Calculations on orthorhombic Be4CoC [Cmcm, orthorhombic] (element: Be, temperature: 1200, vacancies: 2) with PET-OMat, by classical dynamics yield a log10 of Be's tracer diffusion coefficient (or its upper limit) at 1200 K with 2% of its sites empty, in dynamics under a universal potential of -6.35 cm²/s and an activation energy of Be's diffusion with 2% of its sites empty, in dynamics under a universal potential of 0.57 eV.